DFT results

Crystal	Space group	Case	Method	Result
Sr2CaSe3	P-3m1	conduction electrons	r2SCAN + spin-orbit coupling	thermoelectric power (TEP) at room temperature with doping of 1e+18 per cubic centimetre -492 μV/K; thermoelectric power (TEP) at room temperature with doping of 1e+19 per cubic centimetre -297 μV/K; thermoelectric power (TEP) at room temperature with doping of 1e+20 per cubic centimetre -122 μV/K; thermoelectric power (TEP) at room temperature with doping of 1e+21 per cubic centimetre -31 μV/K
Sr2Zn2In2GaPb3	C2	-	rev-vdW-DF2	density of states within about 0.2 eV of the Fermi energy 0.356 states/eV per atom
Ba3FeRhO6	R-3c	at T = 300 K	r2SCAN+U	lattice thermal conductivity κL 4.9 W m-1 K-1; lattice contribution to thermal conductivity in the isotopically pure limit 4.9 W m-1 K-1; κL at 100 nm grain size 3.6 W m-1 K-1; lattice thermal diffusivity αL 2.1 mm²/s; CV per unit volume 2.32 MJ/(m³ K); heat-capacity-weighted anharmonic phonon linewidth as a percentage of frequency 2.4
K2HgCl4(0 0 1)	C2/m	6.9 Å slab	HSEsol	calculated minimum direct band gap 4.465 eV
Rb2RaCd2O4	C2/m	-	r²SCAN	splitting of the top two valence bands 0.01 eV
B5PAsSb3	R3m	+1.5% biaxial strain in the (10-10) plane, other dimensions held	r²SCAN	strain energy 6.804 meV/atom; mean biaxial stress (tension positive) 4.411 GPa
CuIr2	P-3m1	-	PBEsol	V/N 13.3 A^3/atom
Cs3Re2NCl10	I4/mmm	-	r2SCAN+rVV10 shifted to the HSE06 gap	ordinary index no at 589 nm (E ⊥ c) 1.97; n (E ∥ c, λ = 589 nm) 2.24
SnB2TiS6	R-3	+0.5% (0001) biaxial strain	LDA	lowest optical phonon frequency at Γ (imaginary shown as negative) 48.39 cm-1
Li3PaPu2S6	C2/m	-	r²SCAN	protactinium 6d density of states at the Fermi energy per eV per protactinium atom 0.24; protactinium 5f density of states at the Fermi energy per eV per protactinium atom 0.75; plutonium 6d density of states at the Fermi energy per eV per plutonium atom 0.17; plutonium 5f density of states at the Fermi energy per eV per plutonium atom 2.26; sulfur 3p density of states at the Fermi energy per eV per sulfur atom 0.025
Cu3PSe3S	Cm	Cr dopant on a Cu site, 4b position, fractional coordinates 0.02, 0.26, 0.53, optimal growth conditions for forming the defect	r2SCAN with HSE06 band edges	defect formation energy of the +2 charge state for EF at the valence band edge 1.71 eV; defect formation energy of the +1 charge state for EF at the valence band edge 1.33 eV; defect formation energy of the 0 charge state for EF at the valence band edge 1.99 eV; defect formation energy of the -1 charge state for EF at the valence band edge 3.43 eV; defect formation energy of the -2 charge state for EF at the valence band edge 5.09 eV
SnGe3	P3m1	-	LAK	density of states within about 0.2 eV of the Fermi energy 0.141 states/eV per atom
Zr3Pd3Bi4	I-43d	-	r²SCAN	electron effective mass mn* (density of states) 0.89 m₀; effective conduction band density of states (300 K) 2.1e+19 cm^-3; energy of the next conduction band above the lowest one 0.00 eV; hole eff. mass 1.2 m₀; density-of-states mass md* for holes 6.7 m₀; 300 K effective density of valence-band states NV 4.4e+20 cm^-3
L12 Pt3Sn	Pm-3m	-	LDA	crystal density 18.55 g/cm³; energy above the convex hull of competing phases -67 meV/atom; DOS at EF 0.31 per eV per atom
Sc2MoC2N	P63/mmc	-	r²SCAN	shear modulus 119 GPa; Young's modulus E 307 GPa
RbBaSnNbO6	P63mc	-	r²SCAN	shear modulus 55 GPa; Young's modulus E 142 GPa
La5CoPb3	P63/mcm	-	r²SCAN	net magnetization 0.00 μ_B/atom
SrCaRu2O6	P4/mmm	lattice fixed to that of SrCaSn2O6	PBEsol	R(589 nm) 19.62 %; n at 589 nm 2.154; absorption index k at 589 nm 0.878; n at 193 nm 1.682; absorption index k at 193 nm 1.291
C3H4N4	P-1	-	r2SCAN+rVV10	effective mass of electrons at an angle of 10° to [01−1] 4.0 m₀; effective mass of electrons at an angle of 21° to [1−1−1] 7.3 m₀; electron effective mass along a direction 3° from [100] 8.6 m₀
YMgPt2Al2	P-3m1	-	r²SCAN	electronic density of states at the Fermi level N(EF) 0.46 per eV per atom
RuPt2NiAl4	Cmmm	+2% (010) biaxial strain	PBEsol	V/N 13.5 A^3/atom
Nb2Pd	P4/nmm	at a pressure of 2 GPa	CHGNet 0.3.0 (machine-learned potential)	lowest optical phonon frequency at Γ (imaginary shown as negative) 70.65 cm-1
trigonal barium disilicide	P-3m1	-	PBEsol	lowest optical phonon frequency at Γ (imaginary shown as negative) 144.1 cm-1
CoFeO(BO3) warwickite	Pnma	-	HSE06	maximum magnitude of the atomic-sphere moment μ(Fe) 4.04 μ_B; maximum magnitude of the atomic-sphere moment μ(Co) 2.59 μ_B; maximum magnitude of the atomic-sphere moment μ(O) 0.32 μ_B
Y2Au2Ga	Cmmm	-	HSE06	lowest optical phonon frequency at Γ (imaginary shown as negative) 68.85 cm-1
Ba2SrCa3Te6	C2/m	conduction electrons	r2SCAN + spin-orbit coupling	peak τ-scaled power factor σS²/τ at room temperature 10 ×10¹⁰ W/(m K² s); peak τ-scaled power factor σS²/τ at 600 K 28 ×10¹⁰ W/(m K² s); peak τ-scaled power factor σS²/τ at 900 K 47 ×10¹⁰ W/(m K² s)
MnAl3Cr4O12	P-1	-	r2SCAN+U	shear modulus 103 GPa; Young's modulus E 271 GPa
YRh2In	P4/mmm	-	r²SCAN	lightness in the CIE L*a*b* color space 74; a* (CIELAB colour) 3; colour coordinate b* 9; chroma (C*ab) 9
TlIn7P8S32	I-4	-	HSE06+D3	calculated band gap with SOC 2.82 eV; energy above the convex hull of competing phases 14 meV/atom
KCuCrF6	P21/c	-	HSE06	calculated smallest direct gap 4.11 eV
GeIrS4	C2/m	-	r2SCAN+rVV10	elastic tensor component C46 -8.3 GPa
delafossite YCuO2	R-3m	-	DD-RSH-CAM	calculated minimum direct band gap 5.015 eV; median energy of optical excitations 9.777 eV